Simulation summary

Ba2NiRhBi4 (Amm2) was studied in r2SCAN+rVV10, where its ε$_2$ at 3 eV excluding the intraband (Drude) term equals 9.4 and its ε$_2$ at 5 eV excluding the intraband (Drude) term equals 7.7.
Within r²SCAN, Ba2MgAu (Amm2) is found to have an ε$_2$ at 0.5 eV excluding the intraband (Drude) term of 77, an ε$_2$ at 0.75 eV excluding the intraband (Drude) term of 53, an ε$_2$ at 1 eV excluding the intraband (Drude) term of 31, an ε$_2$ at 1.25 eV excluding the intraband (Drude) term of 27, an ε$_2$ at 1.5 eV excluding the intraband (Drude) term of 17 and an ε$_2$ at 2 eV excluding the intraband (Drude) term of 5.8.
Sc3Pd2Al (P4/mmm) was studied in r²SCAN, where its ε$_2$ at 3 eV excluding the intraband (Drude) term equals 7.4 and its ε$_2$ at 5 eV excluding the intraband (Drude) term equals 12.
Ta6C3N (R3) was studied in r²SCAN, where its ε$_2$ at 3 eV excluding the intraband (Drude) term equals 15 and its ε$_2$ at 5 eV excluding the intraband (Drude) term equals 10.
Within r²SCAN, SrLaAg$_2$Ge$_2$ (No. 164) is found to have an ε$_2$ at 0.5 eV excluding the intraband (Drude) term of 31, an ε$_2$ at 0.75 eV excluding the intraband (Drude) term of 22, an ε$_2$ at 1 eV excluding the intraband (Drude) term of 17, an ε$_2$ at 1.25 eV excluding the intraband (Drude) term of 26, an ε$_2$ at 1.5 eV excluding the intraband (Drude) term of 20 and an ε$_2$ at 2 eV excluding the intraband (Drude) term of 16.
Within r²SCAN, NaCu4As2 (R-3m) is found to have an ε$_2$ at 0.5 eV excluding the intraband (Drude) term of 16, an ε$_2$ at 0.75 eV excluding the intraband (Drude) term of 13, an ε$_2$ at 1 eV excluding the intraband (Drude) term of 6.4, an ε$_2$ at 1.25 eV excluding the intraband (Drude) term of 3.5, an ε$_2$ at 1.5 eV excluding the intraband (Drude) term of 2.2 and an ε$_2$ at 2 eV excluding the intraband (Drude) term of 8.5.
IrAsTe$_4$ (No. 10) was studied in r2SCAN+rVV10, where its ε$_2$ at 0.5 eV excluding the intraband (Drude) term equals 41, its ε$_2$ at 0.75 eV excluding the intraband (Drude) term equals 20, its ε$_2$ at 1 eV excluding the intraband (Drude) term equals 26, its ε$_2$ at 1.25 eV excluding the intraband (Drude) term equals 21, its ε$_2$ at 1.5 eV excluding the intraband (Drude) term equals 21 and its ε$_2$ at 2 eV excluding the intraband (Drude) term equals 31.
Within r²SCAN, ScNiGa$_2$ (No. 63) is found to have an ε$_2$ at 3 eV excluding the intraband (Drude) term of 13 and an ε$_2$ at 5 eV excluding the intraband (Drude) term of 9.3.
Sc$_2$Rh$_2$Ga$_3$Ge (No. 8) was studied in r²SCAN, where its ε$_2$ at 3 eV excluding the intraband (Drude) term equals 12 and its ε$_2$ at 5 eV excluding the intraband (Drude) term equals 9.4.
Within r²SCAN, Sr$_2$Au$_3$SnGe$_4$ (No. 115) is found to have an ε$_2$ at 3 eV excluding the intraband (Drude) term of 14 and an ε$_2$ at 5 eV excluding the intraband (Drude) term of 5.7.
Sc$_4$Rh$_7$Sb$_6$ (No. 229) was studied in r²SCAN, where its ε$_2$ at 3 eV excluding the intraband (Drude) term equals 17 and its ε$_2$ at 5 eV excluding the intraband (Drude) term equals 7.3.
Ba$_3$Bi$_4$O$_{12}$ (No. 229) was studied in r²SCAN, where its ε$_2$ at 3 eV excluding the intraband (Drude) term equals 2.0 and its ε$_2$ at 5 eV excluding the intraband (Drude) term equals 3.7.